DFT results

Task: estimate the r2SCAN+rVV10 with HSE06 band edges result for O replacing As in Al<sub>2</sub>K<sub>3</sub>As<sub>3</sub> (space group P2<sub>1</sub>/m, no. 11) (site 2e at 0.67 0.25 0.26) (remark: further charges may be stable).
Answer: (1+/1−) transition level above the valence band 1.63 eV and (1+/1−) transition level below the conduction band 0.46 eV

Task: estimate the PBEsol result for Ni<sub>4</sub>CoFe<sub>3</sub> (space group C2/m, no. 12) (remark: doubtful).
Answer: magnetic moment per atom 1.5 μB/atom

Q: What does r2SCAN give for InCuZrHf (space group P4mm, no. 99)?
A: The absorption cross section per particle volume (C<sub>abs</sub>/V) for a small sphere immersed in water, 400 to 700 nm is 18 μm²/μm³ and the absorption cross section per particle volume (C<sub>abs</sub>/V) for a small sphere immersed in water, 700 to 1350 nm is 5.1 μm²/μm³.

Task: estimate the HSE06 result for SnTaMoS6 (space group P3m1) (at 1.5 GPa).
Answer: density of states within about 0.2 eV of the Fermi energy 0.211 states/eV per atom

Q: What does HSE06 give for Cu5(NH3)4(CN)6 (space group P21/c)?
A: The maximum absolute local magnetic moment on Cu (atomic-sphere integration) is 0.71 Bohr magnetons.

Q: What does r2SCAN give for AlPd<sub>3</sub>Ca<sub>2</sub> (space group R-3m, no. 166)?
A: The plasma energy is 4.45 eV, the root-mean-square Fermi velocity is 5.94 ×10⁵ m/s, the electrical resistivity times electron MFP is 15.7 ×10⁻¹⁶ Ω m², the lowest plasma frequency ω<sub>p</sub> is 3.85 eV, the max. plasma freq. is 5.45 eV and the ρ × λ (best axis) is 11.2 ×10⁻¹⁶ Ω m².

Task: estimate the r2SCAN+rVV10 result for CuY<sub>5</sub>Te<sub>4</sub> (space group I4/m, no. 87).
Answer: elastic constant C<sub>11</sub> 122 GPa, elastic constant C<sub>12</sub> 35.7 GPa, elastic constant C<sub>13</sub> 19.4 GPa, elastic constant C<sub>33</sub> 164 GPa, elastic constant C<sub>44</sub> 24.9 GPa and elastic constant C<sub>66</sub> 35.0 GPa

Q: What does r2SCAN give for hexagonal Ru3SmB2 (space group #191)?
A: The bare Drude plasma energy is 4.55 eV, the lowest unscreened intraband plasma energy over electric-field directions is 4.05 eV, the lowest plasmon frequency is 16.46 eV, the LSPR quality factor −ε′/ε″ (λ = 633 nm) is 0.15, the solar absorptivity of the opaque material is 39 % and the visible light transmission (VLT) through a 10 nm film is 33 %.